Li4(OH)3Br (P21/m); diffusion Monte Carlo on cohesion (with LDA's fixed nodes); DMC cohesive energy: 3.87 eV/atom